{"compound": "I15La10Os2", "space_group": "P-1", "method": "r2SCAN+rVV10", "I 5p orbital occupancy per atom": 5.3, "iodine 5p band centre (filled states only, valence band top at zero) [eV]": -4.21}
{"compound": "CSnZr2 MAX phase", "method": "r²SCAN", "shear modulus μ [GPa]": 87, "elastic modulus (E) [GPa]": 215, "measured": "Young's modulus = 178 GPa (211 MAX phase)"}
{"compound": "Sb2Tb", "space_group": "Cmce", "method": "r2SCAN+rVV10", "DOS at EF [per eV per atom]": 0.25}
{"compound": "As3BiSe6", "space_group": "P21/m", "method": "r2SCAN+rVV10", "bulk elastic modulus [GPa]": 29}
{"compound": "BaO3Zn2", "space_group": "Immm", "method": "HLE16", "electron band mass [m₀]": 0.38}
{"compound": "CdMnP", "space_group": "P4/nmm", "method": "HSE", "minimum optical phonon frequency ω_min at the Γ point (imaginary modes negative) [cm^-1]": 64.67}
{"compound": "InNTi3", "space_group": "Pmmm", "method": "PET-OMAD-S (machine-learned potential)", "minimum optical phonon frequency ω_min at the Γ point (imaginary modes negative) [cm^-1]": 111.2}
{"compound": "In2NiSr", "space_group": "Cmcm", "method": "r²SCAN", "400–700 nm absorption cross section per volume of a sphere in water in the small-particle limit [μm²/μm³]": 29, "700–1350 nm absorption cross section per volume of a sphere in water in the small-particle limit [μm²/μm³]": 5.6}
{"compound": "TaV8Zr3", "space_group": "R3m", "method": "r²SCAN", "N(EF) with SOC [per eV per atom]": 1.50, "SOC-corrected cohesive energy [eV atom⁻¹]": 5.07}
{"compound": "Cu2ZnSnSe3S", "space_group": "P1", "system": "interstitial H", "method": "HSE", "(+1/0) level relative to the valence band maximum [eV]": 0.91, "(+1/0) level's depth below the conduction band minimum [eV]": 0.00}
{"compound": "Al4Ge2La3", "space_group": "C2/m", "method": "MACE-MPA-0 (machine-learned potential)", "G_Hill [GPa]": 45.60, "E_Hill [GPa]": 111.7, "VRH Poisson's ratio": 0.224, "polycrystalline longitudinal sound velocity [km s⁻¹]": 5.017, "shear sound speed (polycrystalline) [km s⁻¹]": 2.991, "θD from the mean sound velocity [K]": 340.6}
{"compound": "As2Ca7Si2", "space_group": "Fd-3m", "method": "r2SCAN+rVV10", "formation energy [eV atom⁻¹]": -0.8}
{"compound": "Cl2O2Sn2Zn", "space_group": "C2/m", "method": "DFT-LDA", "calculated lowest direct bandgap [eV]": 2.298}
{"compound": "Ag3Al4CuO8", "space_group": "R-3m", "method": "DD-PBE0", "calculated band gap [eV]": 3.1}
{"compound": "B6F2Li2O9", "space_group": "Cc", "system": "Be_B center, position 4a, x/a = 0.04, y/b = 0.37, z/c = 0.6", "method": "r2SCAN with HSE06 band edges", "remark": "further charges may be stable", "ZPL (e⁻ capture at q = 0) [eV]": 5.03, "relaxation energy for electron capture in charge state 0 [eV]": 2.42, "⟨ħω⟩ (e⁻ capture, initial q = 0) [meV]": 85, "classical nonradiative multiphonon (NMP) barrier for electron capture in charge state 0 [eV]": 0.71, "emission maximum assuming radiative electron capture by a center of charge 0 [eV]": 2.61, "emission linewidth at 300 K for electron capture by the 0 charge state [eV]": 1.11}
{"compound": "BiCl6Cs2Li", "space_group": "Fm-3m", "method": "PET-OMAD-S (machine-learned potential)", "bulk elastic modulus [GPa]": 22}